HSE06 run on stannite copper cadmium tin selenide, substitutional indium impurity at the cadmium site (In(Cd)) (remark: further charges may be stable) finished: (0/1+) CTL above the VBM = 0.61 eV, (0/1+) CTL below the CBM = 0.00 eV